Calculated properties

Formula & Symmetry & System & Functional & Remark & Calculated band gap [eV] \\
\hline
La$_{3}$Ga$_{3}$Al$_{2}$SnO$_{14}$ & P321 & - & HSE06 & - & 5.54 \\
Sc6ZrTe9 & P-31m & - & r²SCAN & - & 0.00 \\
Sr$_{3}$Al$_{2}$P$_{4}$ & C2/c & - & DD-RSH-CAM with spin-orbit coupling & - & 2.14 \\
Pt$_{4}$Se$_{3}$S$_{5}$ & Pm & - & BEEF-vdW & doubtful: it relaxed to a cell whose proportions differ from the given one's by over 8% & 0.97 \\
Sr$_{2}$OBr$_{2}$ & Ibam & - & HSE06 & - & 4.78 \\
Ba$_{4}$Pd & I4/mmm & - & r2SCAN+rVV10 & - & 0.00 \\
Pd2Pb & P63/mmc & +1% biaxial strain in the (0001) plane & MS-B86bl & - & 0.00 \\
Rb$_{3}$HSe$_{2}$O$_{8}$ & C2/m & - & r²SCAN & - & 4.69 \\
potassium titanium chloride (KTi2Cl7) & P2_1/m & - & r2SCAN+U+rVV10 & - & 1.87 \\
Ba$_{5}$Sb$_{2}$O$_{2}$ & Ima2 & - & HSE06 & - & 1.61 \\
Ho$_{2}$Au$_{2}$In & P4/mbm & - & r²SCAN & 4f levels left out & 0.00 \\
NaTcO(AsO4) & Pna21 & - & HSE06 & - & 2.97 \\
MgAgHf2Zr2Pd2 & P4mm & 1 + 1 superlattice & HSE06 & - & 0.00 \\
L12 HfPt$_{3}$ & - & -2.25% biaxial strain in the (001) plane & HSE06 & - & 0.00 \\
BaCdPH & P6$_{3}$mc & - & mBJ & - & 1.76 \\
RuHCl$_{6}$ & C2/m & at 2 GPa & r2SCAN0 & - & 2.33 \\